Within DFT (LDA), hexagonal close-packed yttrium is found to have a conventional cell volume (2 atoms) of 59.90 Å³. Within DFT (PBEsol), Pt4Ni5 in I4/mmm is found to have a conventional cell volume of 226.6 Å³ and a number of formula units Z of 2. ZrGeO4 in I41/amd was studied in DFT (r2SCAN), where its conventional cell volume (Z = 4) equals 283.5 Å³ and its volume per atom equals 11.81 Å³. cubic double perovskite Rb₂KBiF₆ was studied in DFT (r2SCAN), where its conventional cell volume equals 853.6 Å³ and its number of formula units Z equals 4. Within PW91, Cu3TaAs2I2 in Cmm2 is found to have a conventional cell volume of 411.1 Å³ and a number of atoms in the cell of 16. tetragonal Ba₂Sb in I4/mmm was studied in SevenNet-l3i5 (machine-learned potential), where its conventional cell volume (12 atoms) equals 531.0 Å³. Within DFT (r2SCAN), monoclinic Co₃Ni₅ in P2/m is found to have a conventional cell volume of 84.72 Å³ and a number of atoms in the cell of 8. Within PET-OMat-S (machine-learned potential), orthorhombic SnGe₂Te₃ in Immm is found to have a conventional cell volume (Z = 2) of 348.0 Å³ and a volume per atom of 29.00 Å³. TaAlRu3 in Cmcm was studied in DFT (r2SCAN), where its conventional cell volume equals 288.8 Å³ and its number of formula units Z equals 4. Within DFT (LDA), tetragonal Bi₂CdS₄ in I4̄2d is found to have a conventional cell volume (Z = 4) of 707.0 Å³. Within SevenNet-l3i5 (machine-learned potential), monoclinic Rb₂Li₂RhO₄ in C2/m is found to have a conventional cell volume (Z = 2) of 243.6 Å³. Within DFT (PBEsol), trigonal ordered In₀.₂₅Al₀.₇₅N in P3m1 is found to have a conventional cell volume (8 atoms) of 93.16 Å³ and a volume per atom of 11.64 Å³. Within revPBE, rhombohedral LiSn₂As₂ in R3̄m is found to have a conventional cell volume (hexagonal axes) of 373.8 Å³ and a number of formula units Z of 3. monoclinic Fe₂Ga₃Al₅ in P2₁ was studied in DFT (r2SCAN), where its conventional cell volume equals 1288 Å³ and its number of formula units Z equals 8. tetragonal YSc₂InN₄ in I4̄m2 was studied in PET-OMAD-S+D3(BJ) (machine-learned potential), where its conventional cell volume equals 192.7 Å³, its number of atoms in the cell equals 16 and its volume per atom equals 12.04 Å³. Within DFT (PBEsol), tetragonal Fe₂CrCSn in P4/mmm is found to have a conventional cell volume (5 atoms) of 56.93 Å³. Within SOGGA, triclinic SrAgI₆ in P1̄ is found to have a conventional cell volume (8 atoms) of 334.5 Å³. Within DFT (r2SCAN), tetragonal TaMoCrC in P4/nmm is found to have a conventional cell volume of 1038 Å³, a number of atoms in the cell of 80 and a volume per atom of 12.98 Å³. Within rVV10, MgAcGeBr in R-3m is found to have a conventional cell volume (hexagonal axes) of 747.1 Å³, a number of formula units Z of 6 and a volume per atom of 31.13 Å³. PdGeS3 in Cmmm was studied in DFT (r2SCAN), where its conventional cell volume equals 435.0 Å³ and its number of formula units Z equals 4. GaAl4S8 in F-43m was studied in r2SCAN+rVV10, where its conventional cell volume equals 956.8 Å³ and its number of atoms in the cell equals 52. Within MACE-MPA-0 (machine-learned potential), orthorhombic La₃TiBi₂O₉ in Cmmm is found to have a conventional cell volume (Z = 2) of 467.3 Å³. Within DFT (LDA), rhombohedral TaV₂N₃ in R32 is found to have a conventional cell volume (hexagonal axes, Z = 3) of 162.0 Å³ and a volume per atom of 8.999 Å³. rhombohedral MnBi₂Se₂Te₂ in R3̄m was studied in PBE+D3(BJ), where its conventional cell volume (hexagonal axes) equals 587.2 Å³, its number of formula units Z equals 3 and its volume per atom equals 27.96 Å³. Within EAM (force field), orthorhombic Fe₂CoPt in Cmcm is found to have a conventional cell volume (Z = 4) of 185.7 Å³ and a volume per atom of 11.60 Å³. CaPbTeS in P4/mmm was studied in hybrid DFT (HSE06), where its conventional cell volume equals 118.4 Å³ and its number of formula units Z equals 1. Within PBE+D3(BJ), tetragonal HgFI in P4̄m2 is found to have a conventional cell volume (Z = 2) of 160.4 Å³. Within DFT (r2SCAN), tetragonal LiMnN₂ in I4̄2d is found to have a conventional cell volume of 170.4 Å³, a number of atoms in the cell of 16 and a volume per atom of 10.65 Å³. Within DFT (r2SCAN), Ti4Ta2Nb5 in P-1 is found to have a conventional cell volume of 194.8 Å³, a number of formula units Z of 1 and a volume per atom of 17.71 Å³. Within r2SCAN+rVV10, monoclinic LiNpSn₂Br₈ in P2/m is found to have a conventional cell volume of 392.2 Å³, a number of formula units Z of 1 and a volume per atom of 32.68 Å³. tetragonal Y₅OSe₄ in I4/m was studied in MACE-MPA-0 (machine-learned potential), where its conventional cell volume equals 443.9 Å³ and its number of atoms in the cell equals 20. trigonal Cd₃ZnS₃Se in P3m1 was studied in DFT (PBE), where its conventional cell volume equals 204.2 Å³, its number of formula units Z equals 1 and its volume per atom equals 25.53 Å³.